r²SCAN gives Cl2Mg2S [P-3m1, trigonal] a formation energy of -2.0 eV per atom.
r²SCAN predicts that Ag6CrO8Si [I4_1/amd, tetragonal] (remark: may be too low, without LO-TO splitting) has a highest phonon frequency of 926 cm-1.